{"compound": "Ti3Mo3Si2", "space_group": "R32", "method": "r2SCAN", "ρ [g cm⁻³]": 6.82, "E_compound − E_competing phases [meV/atom]": 57, "cohesive energy [eV per atom]": 5.54, "electronic DOS g(E_F) [per eV per atom]": 0.82}
{"compound": "ordered Mg0.75Zn0.25O", "space_group": "P4/mmm, tetragonal", "system": "missing Zn atom", "method": "r2SCAN with HSE06 band edges", "remark": "further charges may be stable", "ε(-1/-2) − E_v [eV]": 1.00, "E_c − ε(-1/-2) [eV]": 3.52}
{"compound": "Ti2RuRh", "space_group": "Fm-3m", "method": "r2SCAN", "imaginary part of the interband dielectric function at 0.5 eV": 70, "imaginary part of the interband dielectric function at 0.75 eV": 34, "imaginary part of the interband dielectric function at 1 eV": 25, "imaginary part of the interband dielectric function at 1.25 eV": 22, "imaginary part of the interband dielectric function at 1.5 eV": 23, "imaginary part of the interband dielectric function at 2 eV": 20}
{"compound": "AuSbO4", "space_group": "Cmmm, orthorhombic", "method": "r2SCAN + SOC", "E_g (r2SCAN+SOC) [eV]": 1.35}